Computed values

Within SevenNet-l3i5+D3(BJ) (machine-learned potential), Ga2Al5P7 (R3m) (+2% uniaxial strain along [11-20]) is found to have a volume of 20.3 Å^3/atom.